rhombohedral Ca4NiO6(10-11) [R-3c, no. 167], outermost layer half a plane of Ni, subsurface O, from the bulk band edges by r2SCAN+U => valence band maximum below the vacuum level 5.95 eV
hexagonal NiRh3Ir3 [P6_3/m, no. 176] by r2SCAN + spin-orbit coupling => Ir orbital moment for magnetization along the a axis 0.020 μB